| Compound | Space group | Functional | Remark | top zone-centre optical mode [1/cm] |
|---|---|---|---|---|
| ScRh3B2 | P6/mmm | r2SCAN | without LO-TO splitting | 637 |